Calculated properties

At the rVV10 level, In<sub>2</sub>Ga<sub>6</sub>Se<sub>7</sub>S (P3m1) shows a unit cell volume of 424.1 Å³, a number of formula units Z of 1 and a volume per atom of 26.51 Å³.
At the r2SCAN+rVV10 level, SOBr<sub>2</sub> (Pca2<sub>1</sub>) shows a unit cell volume of 827.5 Å³, a number of formula units Z of 8 and a volume per atom of 25.86 Å³.
According to DFT-r2SCAN, Nb<sub>2</sub>MoBe<sub>2</sub>C<sub>4</sub> (R-3m) has a unit cell volume (hexagonal axes) of 259.5 Å³ and a number of formula units Z of 3.
According to MACE-MPA-0 (machine-learned potential), K<sub>3</sub>Ba<sub>6</sub>SbP<sub>2</sub>O<sub>3</sub> (C2/m) has a unit cell volume of 892.2 Å³ and a number of atoms in the cell of 30.